We ran PET-OMat-S (machine-learned potential) on C$_2$SiW in P3m1, No. 156 and found that its cell volume (12 atoms) is 140.2 Å³.
We ran PBEsol on MoTe$_4$Ti$_4$ in I4/m, No. 87 and found that its volume of the unit cell (18 atoms) is 368.3 Å³.
When Mn4Si7 in P-4c2 is calculated with PET-OMAD-S (machine-learned potential), the volume of the unit cell is 511.0 Å³ and the number of formula units Z is 4.
When YScO3 in R-3c is calculated with PBE, the cell volume (hexagonal axes, 30 atoms) is 381.0 Å³.
When S$_2$Se$_2$SnZr in P2/m, No. 10 is calculated with PBE+D3(BJ), the unit-cell volume is 287.5 Å³ and the number of formula units Z is 2.
We ran HSE06 on AuBa$_2$Cu in P6$_3$/mmc, No. 194 and found that its conventional cell volume (Z = 2) is 313.6 Å³ and its volume per atom is 39.20 Å³.
We ran r²SCAN+rVV10 on In2BiTe in R-3m and found that its volume of the conventional unit cell (hexagonal axes, 12 atoms) is 357.2 Å³.
We ran r2SCAN on Cu$_2$HfMnS$_4$ in I-42m, No. 121 and found that its conventional cell volume is 322.8 Å³, its number of atoms in the cell is 16 and its volume per atom is 20.17 Å³.
When cubic barium difluoride is calculated with r2SCAN, the cell volume V is 237.7 Å³, the number of atoms in the cell is 12 and the volume per atom is 19.81 Å³.
We ran PBEsol on Co$_3$GeSi$_2$SnW$_3$ in Pm, No. 6 and found that its volume of the conventional unit cell is 143.4 Å³ and its number of formula units Z is 1.
When BiTaO4 in C2 is calculated with r²SCAN+SOC, the cell volume (Z = 2) is 184.0 Å³.
We ran r2SCAN on La3O in R-3c and found that its unit cell volume (hexagonal axes, 24 atoms) is 674.2 Å³ and its volume per atom is 28.09 Å³.
We ran SCAN on α-cobalt metal in P6$_3$/mmc, No. 194 and found that its unit-cell volume (2 atoms) is 20.88 Å³ and its volume per atom is 10.44 Å³.
When 2H-cadmium diiodide in P-3m1, No. 164 is calculated with rev-vdW-DF2, the unit cell volume (Z = 1) is 107.9 Å³.
When Hf$_6$Zn$_7$ in R-3m, No. 166 is calculated with r2SCAN, the conventional cell volume (hexagonal axes) is 673.9 Å³ and the number of atoms in the cell is 39.
When t-zirconium(IV) oxide is calculated with PBE, the unit cell volume is 68.73 Å³ and the number of atoms in the cell is 6.
We ran r²SCAN+rVV10 on Ba$_4$S$_5$Sn in I4, No. 79 and found that its cell volume V (Z = 2) is 626.0 Å³ and its volume per atom is 31.30 Å³.
We ran vdW-DF2 on Cu$_5$Ge in C2/m, No. 12 and found that its volume of the conventional unit cell is 168.9 Å³ and its number of atoms in the cell is 12.
When Cu$_3$GeO$_{11}$Ta$_3$ in R-3c, No. 167 is calculated with r²SCAN+U, the volume of the conventional unit cell (hexagonal axes, 108 atoms) is 1202 Å³.
We ran PBEsol on Li$_2$NbO$_6$V in Fm-3m, No. 225 and found that its unit-cell volume (40 atoms) is 440.5 Å³ and its volume per atom is 11.01 Å³.
We ran PBE on BiHg2Br in R3m and found that its volume of the conventional unit cell (hexagonal axes, Z = 3) is 481.6 Å³ and its volume per atom is 40.13 Å³.
When Pt5Ag3 in Amm2 is calculated with PBEsol, the cell volume is 247.9 Å³ and the number of formula units Z is 2.
When CdHg$_2$MgSTe$_3$ in Pmm2, No. 25 is calculated with PET-OMat-S (machine-learned potential), the unit cell volume is 264.1 Å³ and the number of formula units Z is 1.
We ran PET-OMat-S (machine-learned potential) on YAgSe2 in P2/m and found that its unit cell volume (8 atoms) is 213.1 Å³.
When ordered Cd$_{0.25}$Zn$_{0.75}$Se$_{0.25}$S$_{0.5}$Te$_{0.25}$ in Imm2, No. 44 is calculated with HSE06, the unit cell volume (32 atoms) is 775.4 Å³ and the volume per atom is 24.23 Å³.
When CuO$_3$W in Pm-3m, No. 221 is calculated with PBEsol, the unit cell volume is 57.62 Å³ and the number of formula units Z is 1.
When Bi$_2$O$_7$Si$_2$ in C2/m, No. 12 is calculated with PBEsol+D3(BJ), the cell volume V (22 atoms) is 298.8 Å³.
When Al$_2$S$_2$Te in C2/m, No. 12 is calculated with r²SCAN+D3(BJ), the unit cell volume (Z = 4) is 474.6 Å³.
We ran r²SCAN+rVV10 on cadmium monochloride (CdCl) in Cmc2$_1$, No. 36 and found that its conventional cell volume is 432.8 Å³ and its number of atoms in the cell is 16.
When CaHf$_2$Ni$_9$ in R-3m, No. 166 is calculated with r2SCAN, the unit cell volume (hexagonal axes) is 477.0 Å³ and the number of formula units Z is 3.
When sodium lithium carbonate (NaLiCO$_3$) in P6$_3$/m, No. 176 is calculated with HSE06+D3, the unit cell volume is 126.0 Å³ and the number of formula units Z is 2.
When indium monobismuthide (InBi) in P6$_3$mc, No. 186 is calculated with PBE, the cell volume (Z = 2) is 160.2 Å³ and the volume per atom is 40.06 Å³.